Calculated properties

formula  space group  functional  K/G  longitudinal wave velocity [km/s]  transverse elastic wave velocity vt [km/s]  Debye sound velocity vD [km/s]  Debye temperature [K]  minimum lattice thermal conductivity κ_min [W/m-K]
CuC3NH4I  No. 2  r2SCAN+rVV10  2.08  3.05  1.65  1.84  238  0.66